First-principles data

Compound & Symmetry & Case & Method & Result \\
\hline
InB3N2P2 & Pmm2 & - & r²SCAN+rVV10 & reflectance at 589 nm 32.61 %; refractive index at 589 nm 3.071; k (589 nm) 1.286; refractive index at 193 nm 2.262; k (193 nm) 0.679 \\
Ge$_{2}$NbPd$_{3}$ & No. 194 & on the lattice of NbNi3Ge2 & r²SCAN & reflectance at 589 nm 56.24 %; refractive index at 589 nm 3.214; k (589 nm) 3.409; refractive index at 193 nm 1.911; k (193 nm) 2.070 \\
Si$_{2}$WZr$_{2}$ & No. 127 & +2.4% biaxial strain in the (001) plane & DFT-LDA & reflectance at 589 nm 50.82 %; k (589 nm) 2.824; refractive index at 193 nm 2.090; k (193 nm) 2.683 \\
Ag$_{5}$Hf & No. 123 & - & GGA-PBEsol & reflectance at 589 nm 76.48 %; refractive index at 589 nm 1.175; k (193 nm) 1.521 \\
NiRh$_{2}$Ti$_{3}$ & No. 123 & - & r²SCAN & reflectance at 589 nm 40.27 %; refractive index at 589 nm 3.010; k (589 nm) 2.019; refractive index at 193 nm 0.858; k (193 nm) 2.457 \\
SSe$_{7}$Sn$_{3}$Ti & No. 6 & -2.4% biaxial strain in the (001) plane, other dimensions held & r²SCAN+rVV10 & reflectance at 589 nm 30.09 %; refractive index at 589 nm 3.176; k (589 nm) 0.856; refractive index at 193 nm 1.989; k (193 nm) 2.374 \\
AuIn$_{2}$Mg$_{2}$PdZr$_{2}$ & No. 115 & - & r²SCAN & reflectance at 589 nm 44.74 %; refractive index at 589 nm 2.804; k (589 nm) 2.414; refractive index at 193 nm 1.400; k (193 nm) 2.589 \\
CdSSnTe & No. 119 & - & GGA-PBEsol & reflectance at 589 nm 55.68 %; refractive index at 589 nm 3.632; k (589 nm) 3.365; refractive index at 193 nm 1.359; k (193 nm) 1.858 \\